Calculated properties

Q: What does PBEsol give for AcBi2Hg (space group P4/nmm, No. 129)?
A: The net magnetic moment per formula unit is 0.00 μB.

Q: What does r²SCAN give for BiCTi3 (space group Cmcm, No. 63)?
A: The net magnetic moment per formula unit is 0.00 μB.